Calculated properties

When BCoTi (space group Cmcm) is calculated with r2SCAN meta-GGA, the magnetic moment is 1.61 μB/formula unit.
When Mn3PtAs (space group P-4m2) is calculated with DFT-LDA, the magnetic moment is 0.00 μB/formula unit.
When Ni3VO4(AsO4) (space group C2/m) is calculated with r²SCAN+U, the total magnetic moment is 0.00 μB per formula unit.
We ran r²SCAN+rVV10 on Na₂NiO₁₂Ti₅ (space group Pm) and found that its total spin moment is 0.00 μB/formula unit.
We ran LDA (VWN) on CoMo₂Ni (space group I4/mmm) and found that its net moment is 0.00 μB/formula unit.
When Cl₆CrRu (space group C2) is calculated with r²SCAN+U+rVV10, the total magnetic moment is 0.00 μB/formula unit.
We ran mTASK on FeGeK₂Te₄ (space group I4̄2m) and found that its magnetic moment is 4.0 μB per formula unit.
When MnRh2Al (space group Fm-3m) is calculated with DFT (PBEsol) (remark: other calculations of this phase find no net moment), the total spin moment is 4.05 μB/formula unit.
When CdCeCu (space group P6̄2m) is calculated with HSE12s (remark: doubtful), the total spin moment is 1.29 μB/formula unit.
We ran r2SCAN meta-GGA on Gd₃MgO (space group R3̄m) and found that its net magnetic moment per f.u. is 0.00 Bohr magnetons.
When ClH₂MgP (space group Pmm2) is calculated with r2SCAN meta-GGA, the total magnetic moment is 0.00 μB per formula unit.
We ran r²SCAN+U on CrO₇P₂ (space group P1̄) and found that its total spin moment per formula unit is 0.00 μB.
We ran DFT-LDA on C₂CrMo (space group R3̄m) (remark: another spin order may be lower) and found that its net moment is 1.44 μB/formula unit.
When ClCsI₄Pb₂ (space group I4/mcm) is calculated with r²SCAN+rVV10, the total spin moment is 0.00 μB/formula unit.
We ran r2SCAN meta-GGA on BiB3O6 (space group Pca21) and found that its total magnetic moment is 0.00 μB/formula unit.
We ran DFT (PBEsol) on K3GdF6 (space group P21/c) and found that its net moment per formula unit is 7.0 μB.